DFT results

* orthorhombic In₂PaVO₈ (space group Cmmm): DFT (r2SCAN) c-axis hole mass mh,c 1.8 m₀, hole effective mass along [100] 1.9 m₀, mh* along b 4.2 m₀